Calculated properties

DFT (r2SCAN) predicts that SrSbO3 in R3, No. 146 has a hole mass (harmonic mean over directions) of 4.835 m_e and a highest zone-centre vibration of the computed cell of 688.2 cm⁻¹.